Computed values

YCuOS (space group No. 25) by r²SCAN => unit cell volume (4 atoms) 68.38 Å³
Ta-Ru compound Ta<sub>2</sub>Ru<sub>3</sub> (space group No. 139) by GGA-PBEsol => volume of the unit cell 153.5 Å³, number of formula units Z 2
hafnium zirconium phosphide HfZr<sub>3</sub>P<sub>4</sub> (space group No. 187) by GGA-PBEsol => unit-cell volume 287.5 Å³, number of formula units Z 2
orthorhombic Ru<sub>2</sub>Si<sub>3</sub> by r2SCANh => cell volume (Z = 8) 542.8 Å³
zinc cadmium sulfide Zn<sub>2</sub>CdS<sub>3</sub> (space group No. 36) by SevenNet-0 (machine-learned potential) => unit-cell volume (24 atoms) 529.0 Å³, volume per atom 22.04 Å³
NaCl-type KBr by r2SCAN+D4 => conventional cell volume (Z = 4) 284.9 Å³, volume per atom 35.61 Å³
Ba-Pd-Pt-Sn compound Ba<sub>2</sub>PdPtSn<sub>4</sub> (space group No. 38) by r²SCAN => volume of the unit cell 443.0 Å³, number of atoms in the cell 16
zirconium hafnium chromium nitride Zr<sub>4</sub>HfCrN<sub>6</sub> (space group No. 12) by MACE-MPA-0 (machine-learned potential) => unit cell volume 310.0 Å³, number of formula units Z 2
zinc-blende SiGe (space group F-43m) by GGA-PBE => conventional cell volume 175.3 Å³, number of atoms in the cell 8
Mg-Zn-Ga compound MgZnGa (space group No. 194) by HSEsol => volume of the conventional unit cell 104.5 Å³, number of atoms in the cell 6
KMgSbBr<sub>2</sub>Cl<sub>4</sub> (space group No. 5) by HSE => volume of the unit cell 575.6 Å³, number of formula units Z 2
MnAu8Cu2 (space group C2/m) by GGA-PBEsol => unit cell volume 347.6 Å³, number of formula units Z 2, volume per atom 15.80 Å³
TaTiHf4Si4 (space group P4/m) by PET-OMat-S (machine-learned potential) => volume of the unit cell (10 atoms) 172.7 Å³
In<sub>6</sub>Te<sub>2</sub>Se<sub>7</sub> (space group No. 8) by r2SCAN+rVV10 => unit-cell volume 866.7 Å³, number of atoms in the cell 30
Ta5Nb6W (space group Immm) by r²SCAN => cell volume V 427.7 Å³, number of formula units Z 2
chalcopyrite BeSiN<sub>2</sub> by r2SCANh => unit cell volume (Z = 4) 132.3 Å³